Calculated properties

Crystal	Space group	Theory	Unit cell volume (Z = 2) [Å³]
K2O5S2	P2_1/m, #11	r²SCAN+rVV10	304.4